Within r2SCAN+rVV10, Nb$_{2}$Co$_{2}$GaSb (I$\bar{4}$2d) is found to have a cell volume V of 389.3 Å³ and a number of atoms in the cell of 24.

Within DFT-PBE, β-dichromium nitride (P$\bar{3}$1m) is found to have a unit cell volume of 88.02 Å³ and a number of atoms in the cell of 9.

HfZrS$_{4}$ (C2/m) was studied in r2SCAN+D3(BJ), where its cell volume equals 538.5 Å³ and its number of formula units Z equals 4.

C6Cl4S4 (P21/c) was studied in SevenNet-l3i5+D3(BJ) (machine-learned potential) (remark: doubtful: it relaxed to a cell whose proportions differ from the given one's by over 8%), where its unit cell volume (28 atoms) equals 544.5 Å³.

Lu$_{2}$PdGa$_{8}$ (P4/mmm) was studied in DFT-PBE, where its cell volume V equals 204.3 Å³ and its number of atoms in the cell equals 11.

Within EAM (force field), FePt3Pd8 (P2/m) is found to have a unit cell volume (Z = 1) of 172.3 Å³ and a volume per atom of 14.36 Å³.

Within Stillinger-Weber (force field), HgZnCdSSe2 (P1) is found to have a unit-cell volume of 150.7 Å³, a number of atoms in the cell of 6 and a volume per atom of 25.12 Å³.

Within DFT-PBE, wurtzite InN (P63mc) is found to have a conventional cell volume of 65.16 Å³ and a number of formula units Z of 2.

zinc blende Si$_{0.5}$Ge$_{0.5}$ (F$\bar{4}$3m) was studied in DFT-PBEsol, where its unit-cell volume equals 170.1 Å³ and its number of atoms in the cell equals 8.

Within PBE+D3(BJ), ordered GaSe$_{0.5}$S$_{0.5}$ (P3m1) is found to have a unit cell volume (16 atoms) of 369.6 Å³.

Hf$_{2}$NbMoC$_{4}$ (R3m) was studied in PET-OMat-S (machine-learned potential), where its unit-cell volume (hexagonal axes, Z = 3) equals 279.9 Å³.

Within HISS, Pb$_{4}$Po$_{3}$Te (Pm$\bar{3}$m) is found to have a cell volume (8 atoms) of 287.2 Å³.

Within vdW-DF3-opt2, MgAg2Te2 (P-3m1) is found to have a cell volume of 125.3 Å³, a number of formula units Z of 1 and a volume per atom of 25.06 Å³.

MoSnS$_{2}$Te$_{2}$ (P$\bar{3}$m1) was studied in DFT (LDA), where its unit-cell volume equals 130.0 Å³, its number of formula units Z equals 1 and its volume per atom equals 21.67 Å³.

Ru2O3(SO3) (P21) was studied in r2SCAN+rVV10, where its conventional cell volume (Z = 2) equals 211.0 Å³.

Within MS0, LiPtAl$_{2}$ (Fm$\bar{3}$m) is found to have a unit cell volume of 219.7 Å³ and a number of formula units Z of 4.

ordered In$_{0.5}$Al$_{0.5}$Sb$_{0.5}$As$_{0.5}$ (Pmm2) was studied in DFT-r2SCAN, where its cell volume (4 atoms) equals 114.9 Å³ and its volume per atom equals 28.73 Å³.

Within DFT-r2SCAN, Hf$_{4}$ZrN$_{4}$ (I4/m) is found to have a cell volume (Z = 2) of 233.6 Å³ and a volume per atom of 12.98 Å³.

Within DFT-PBEsol, ordered Ba$_{0.5}$Sr$_{0.5}$Hf$_{0.5}$Ti$_{0.5}$O$_{3}$ (P4/nmm) is found to have a unit cell volume (20 atoms) of 263.6 Å³.

Sc$_{2}$InN$_{3}$ (P$\bar{3}$m1) was studied in SevenNet-0 (machine-learned potential), where its unit-cell volume (12 atoms) equals 142.6 Å³.

stannite-type copper manganese tin sulfide was studied in MACE-MPA-0 (machine-learned potential), where its unit cell volume equals 329.5 Å³ and its number of formula units Z equals 2.

TiSnTaS$_{6}$ (P3m1) was studied in DFT (LDA), where its cell volume (Z = 1) equals 172.3 Å³.

Within DFT-PBEsol, ordered HfTiAs$_{0.5}$Sb$_{0.5}$ (I4mm) is found to have a volume of the conventional unit cell (12 atoms) of 218.7 Å³.

Within DFT-r2SCAN, Sc$_{7}$B$_{10}$S$_{2}$ (P$\bar{3}$1m) is found to have a unit-cell volume (Z = 4) of 933.3 Å³.